Computed values

Within r2SCAN, LiSrN (space group P4_2/mmc, #131) is found to have an energy above hull of 0.0 meV/atom, a cohesive energy of 3.33 eV/atom and a density of 3.34 g/cm³.
Within r²SCAN+U, Tl2Pb2NpO6 (space group C2/m, #12) is found to have an energy above hull of 71 meV/atom and a density of 8.62 g/cm³.
Ba6(Te2O6)(TeO3)2Cl4 (space group C2/m, #12) was studied in r2SCAN, where its energy above hull equals 0.0 meV/atom, its cohesive energy equals 4.65 eV/atom, its density equals 4.95 g/cm³ and its formation energy with spin-orbit coupling equals -2.313 eV/atom.
Within r²SCAN+rVV10, Na2PbGeCl6 (space group R3, #146) is found to have an energy above hull of 49 meV/atom, a cohesive energy of 3.27 eV/atom, a density of 3.31 g/cm³ and a formation energy with spin-orbit coupling of -1.507 eV/atom.
Within r2SCAN, NaDyS2 (space group R-3m) (remark: 4f levels left out) is found to have an energy above hull of 0.0 meV/atom and a density of 4.59 g/cm³.
K2PaV2O7 (space group C2/m, #12) was studied in r²SCAN+U, where its energy above hull equals 118 meV/atom, its density equals 4.24 g/cm³ and its formation energy with spin-orbit coupling equals -2.765 eV/atom.
La2Br5Cl (space group Pm, #6) was studied in r²SCAN+rVV10, where its energy above hull equals 4 meV/atom, its cohesive energy equals 4.54 eV/atom and its density equals 4.91 g/cm³.
Tl3NpSe4 (space group C2/c) was studied in r²SCAN+rVV10, where its energy above hull equals 42 meV/atom, its cohesive energy equals 3.71 eV/atom, its density equals 8.15 g/cm³ and its formation energy with spin-orbit coupling equals -0.800 eV/atom.
Within r²SCAN+rVV10, anorpiment (diarsenic trisulfide) (space group P-1, #2) is found to have an energy above hull of 6 meV/atom, a cohesive energy of 3.24 eV/atom and a density of 3.31 g/cm³. Experimentally, As2S3 (monoclinic, P21/c) has a density of 3.43 g/cm³. Experimentally, As2S3 (phase not stated) has a cohesive energy of 3.32 eV per atom (heats of formation).
Within r²SCAN+rVV10, Na2ThTe3 (space group C2/m, #12) is found to have an energy above hull of 0.0 meV/atom, a cohesive energy of 4.04 eV/atom, a density of 5.56 g/cm³ and a formation energy with spin-orbit coupling of -1.350 eV/atom.
Within r2SCAN, TiIrZnAl (space group F-43m, #216) is found to have an energy above hull of 0.0 meV/atom, a cohesive energy of 4.96 eV/atom, a density of 9.65 g/cm³ and a formation energy with spin-orbit coupling of -0.734 eV/atom.
Na3SmY2S6 (space group C2/m, #12) was studied in r2SCAN (remark: 4f levels left out), where its energy above hull equals 1 meV/atom and its density equals 3.55 g/cm³.
W3MoTe4Se4 (space group P3m1, #156) was studied in r²SCAN+rVV10, where its energy above hull equals 42 meV/atom, its cohesive energy equals 4.70 eV/atom, its density equals 8.85 g/cm³ and its formation energy with spin-orbit coupling equals -0.348 eV/atom.
Within r²SCAN+rVV10, scandium sesquitelluride (Sc2Te3) (space group C2/c, #15) is found to have an energy above hull of 40 meV/atom, a cohesive energy of 4.59 eV/atom, a density of 5.28 g/cm³ and a formation energy with spin-orbit coupling of -1.394 eV/atom. Experimentally, Sc2Te3 (phase not stated) has a cohesive energy of 4.38 eV per atom (heats of formation) and a density of 5.29 g/cm³.
Within r2SCAN, RbAu(SeO4)2 (space group P-1, #2) is found to have an energy above hull of 13 meV/atom, a cohesive energy of 3.44 eV/atom, a density of 4.86 g/cm³ and a formation energy with spin-orbit coupling of -0.783 eV/atom.
Within r²SCAN+rVV10, KPbLaCl6 (space group P4_2nm, #102) is found to have an energy above hull of 104 meV/atom, a cohesive energy of 3.98 eV/atom, a density of 3.25 g/cm³ and a formation energy with spin-orbit coupling of -2.153 eV/atom.